First-principles data

[r2SCAN] P14 Sr3 (P2_1/c): stiffness coefficient c44 = 15.6 GPa, stiffness coefficient c55 = 15.6 GPa, stiffness coefficient c66 = 18.3 GPa, stiffness coefficient c15 = -0.2 GPa, stiffness coefficient c25 = 4.8 GPa, stiffness coefficient c35 = -1.2 GPa
[r²SCAN+rVV10] F2 Nb1 Te1 (P-1): largest atom-resolved magnetic moment = 0.62 Bohr magnetons, spontaneous magnetization = 0.00 T
[r²SCAN+rVV10] F1 O1 Rh1 (Pmmn): maximum phonon frequency = 632 1/cm, maximum ω_LO(Γ) = 627 1/cm, mean phonon frequency = 376 1/cm, Debye temperature from the mean lattice vibrational frequency = 721 K, width of the widest forbidden frequency range between phonon bands = 101 1/cm, zero-point vibrational energy = 69.9 meV per atom
[HSE06] Mn2Ga2AlIn (Pmm2), Pmm2 order with 100% unlike pairs: calculated electronic band gap = 0.00 eV
[r²SCAN+U+rVV10] CuMnI4 (I-4): mean Bader atomic volume of copper = 15.7 Å^3, mean Bader atomic volume of manganese = 16.0 Å^3, mean Bader atomic volume of iodine = 44.8 Å^3
[r2SCAN] Co2 Nb1 Y2 (Immm): calculated electronic band gap = 0.00 eV
[WC] ZrAuSn (Pnma) (remark: doubtful: it includes the strain energy of another functional's geometry): E_form = -0.53 eV per atom
[r2SCAN] Ga1 Ir1 La3 (P-1): calculated band gap with SOC = 0.00 eV
[r²SCAN + SOC] YPtSb (F-43m) (remark: The undoped crystal's own electrons and holes change the coefficient by 10 μV/K or more up to 10¹⁸ per cm³ at 600 K and up to 10¹⁹ at 900 K, and the second set's often at heavier doping and lower temperature too. Those values hang on the gap, and on giving electrons and holes the same relaxation time. HSE06 gives these bands a gap of 0.58 eV): relaxation-time-normalized electrical conductivity of the undoped crystal at 300 K = 0.0052 ×10¹⁸ per Ω m s, relaxation-time-normalized electrical conductivity of the undoped crystal at 600 K = 0.15 ×10¹⁸ per Ω m s, relaxation-time-normalized electrical conductivity of the undoped crystal at 900 K = 0.89 ×10¹⁸ per Ω m s
[HSE06] Ag2GaAlTe4 (I-4): calculated smallest valence-to-conduction band separation at the same k-point = 1.64 eV, calculated band gap with SOC = 1.43 eV, calculated smallest direct gap including spin–orbit coupling (SOC) = 1.43 eV
[PBEsol] B2 Ba3 F1 Li1 Nb2 O11 (Amm2) (remark: without LO-TO splitting): top zone-centre optical mode = 1361 1/cm
[r²SCAN + SOC] γ0-lithium magnesium orthosilicate, hole carriers (remark: The holes are so heavy that they may hop rather than move in bands, which the calculation assumes): S (600 K, doping 1e+18 cm⁻³) = 814 μV K⁻¹, S (600 K, doping 1e+19 cm⁻³) = 615 μV K⁻¹, S (600 K, doping 1e+20 cm⁻³) = 417 μV K⁻¹, S (600 K, doping 1e+21 cm⁻³) = 218 μV K⁻¹
[r²SCAN with HSE06 band edges] O8 Ti1 Zr3 (I-42m), Eu replacing Zr, 2a site (0, 0, 0), most favorable growth conditions for the defect: defect formation energy at the valence band maximum (q = 0) = 2.51 eV, defect formation energy at the valence band maximum (q = -1) = 2.62 eV, defect formation energy at the valence band maximum (q = -2) = 6.28 eV
[r²SCAN+rVV10 with HSE06 band edges] orthorhombic NiGe (001)/hexagonal AlN (11-20) Schottky contact (remark: this method failed a lab check: a barrier's change between two metals on one substrate): Schottky barrier to the conduction band = 2.85 eV, Schottky barrier to the valence band = 2.79 eV
[HSE06] m-hafnia, pair made of Sc replacing Hf and N replacing O: metastable (+/0) donor level above the valence band = 2.20 eV, metastable (+/0) donor level below the conduction band = 3.48 eV, metastable (0/-) acceptor level above the valence band = 2.18 eV, metastable (0/-) acceptor level below the conduction band = 3.51 eV, metastable (-/2-) double acceptor level above the valence band = 2.00 eV, metastable (-/2-) double acceptor level below the conduction band = 3.68 eV
[HSE06] Sc2 Se2 Sn1 Te2 (C2), C2 ordered phase: E_form = -1.17 eV per atom
[r2SCAN] As1 La1 Ni1 (P-6m2): E_form = -1.16 eV per atom
[r²SCAN+U+rVV10] Cl9 Rb3 Ti2 (Cmc2_1): 300 K effective density of valence-band states N_V = 3.7e+20 per cm³, splitting between the top valence band and the next same-spin band = 0.00 eV, depth of the opposite-spin valence-band top below the VBM = 1.79 eV
[r2SCAN] Ca4Y3ScSe8 (R-3m): EFG V_zz (Y) = 0.28 ×10²¹ V/m², asymmetry parameter of the electric field gradient at Y = 0.57, EFG V_zz (Sc) = -0.31 ×10²¹ V/m², asymmetry parameter of the electric field gradient at Sc = 0.00, Sc quadrupolar coupling constant C_Q (absolute value) = 1.67 MHz, highest nuclear quadrupole resonance frequency of scandium = 0.357 MHz
[r2SCAN] La3Pt7Si4 (C2/m): imaginary part of the interband dielectric function at 0.5 eV = 57, imaginary part of the interband dielectric function at 0.75 eV = 41, imaginary part of the interband dielectric function at 1 eV = 36, imaginary part of the interband dielectric function at 1.25 eV = 26, imaginary part of the interband dielectric function at 1.5 eV = 19, imaginary part of the interband dielectric function at 2 eV = 17
[r²SCAN shifted to the HSE06 gap] Mo1 O6 W1 (Amm2): long-wavelength index of refraction = 2.27, high-frequency dielectric constant = 5.15, refractive index at 589 nm = 2.38, birefringence Δn at long wavelengths = 0.197, birefringence at a wavelength of 589 nm = 0.255, V_d = 15
[r2SCAN] Ni8AlGe2 (Immm): free-carrier plasma frequency = 3.75 eV, r.m.s. Fermi speed = 3.60 ×10⁵ m/s, ρλ = 13.5 ×10⁻¹⁶ Ω m², smallest intraband plasma frequency = 3.20 eV, plasma frequency along the direction where it is highest = 4.63 eV, resistivity–mean free path product along the best axis = 9.12 ×10⁻¹⁶ Ω m²
[r²SCAN+rVV10 shifted to the HSE06 gap] C14H30CuN8O2S2 (P-1): long-wavelength index of refraction = 1.68, high-frequency dielectric constant = 2.83, refractive index at 589 nm = 1.70, birefringence Δn at long wavelengths = 0.183, birefringence at a wavelength of 589 nm = 0.198, V_d = 42
[r²SCAN+rVV10] stannous sulfate (Pnma), (001) slab, O termination above O and S, from the bulk band edges: surface IP = 7.70 eV